First-principles data

Within DFT-r2SCAN, SrFe4Si6 [I-42m] is found to have a formation energy of -0.10 eV per atom.
the cesium barium protactinium sulfide Cs3Ba2PaS6 [No. 12] was studied in r2SCAN+rVV10, where its formation energy equals -2.00 eV per atom.
Within DFT-r2SCAN, Bi2O2(SO3) [No. 39] is found to have a formation energy of -1.34 eV per atom.
the cesium cerium protactinium selenide Cs2Ce2PaSe6 [No. 12] was studied in r2SCAN+rVV10, where its formation energy equals -1.91 eV per atom.
cubic antiperovskite Ca3GeO was studied in DFT-PBEsol, where its formation energy equals -1.63 eV per atom.
BaCuSn3 [I4mm] was studied in SevenNet-0 (machine-learned potential), where its formation energy equals -0.44 eV per atom.
Within DFT-r2SCAN, La4Rh3Si [Pmm2] is found to have a formation energy of -0.78 eV per atom.
the Na-Sn compound Na5Sn2 [No. 166] was studied in DFT-HSE06, where its formation energy equals -0.19 eV per atom.